{"compound": "Al2 O5 Zn2", "space_group": "P6_3/mmc, No. 194", "method": "DFT (PBEsol)", "cell volume V (18 atoms) [Å³]": 184.1, "volume per atom [Å³]": 10.23}
{"compound": "NiFe", "space_group": "Pm-3m", "method": "EAM (force field)", "cell volume V [Å³]": 23.13, "number of formula units Z": 1, "volume per atom [Å³]": 11.56}
{"compound": "Cu1 N12 Nb10", "space_group": "P-31m, No. 162", "method": "r2SCAN meta-GGA", "cell volume V [Å³]": 248.4, "number of atoms in the cell": 23}
{"compound": "Si1 Sn9", "space_group": "R3m, No. 160", "method": "HSE06 hybrid DFT", "cell volume V (hexagonal axes) [Å³]": 1006, "number of formula units Z": 3, "volume per atom [Å³]": 33.53}
{"compound": "La1 N6 Nb1 Ta2", "space_group": "P2_1/c, No. 14", "method": "r2SCAN meta-GGA", "cell volume V (80 atoms) [Å³]": 1046}
{"compound": "Al1 Ga1 N2", "space_group": "Pmn2_1, No. 31", "method": "r2SCAN meta-GGA", "cell volume V [Å³]": 87.09, "number of formula units Z": 2}
{"compound": "Cu2 Ga2 Mg1 Ti1", "space_group": "P-3m1, No. 164", "method": "DFT (PBEsol)", "cell volume V (6 atoms) [Å³]": 89.17, "volume per atom [Å³]": 14.86}
{"compound": "Fe", "space_group": "R-3m", "method": "PET-OMat-S (machine-learned potential)", "cell volume V (hexagonal axes) [Å³]": 93.29, "number of atoms in the cell": 9, "volume per atom [Å³]": 10.37}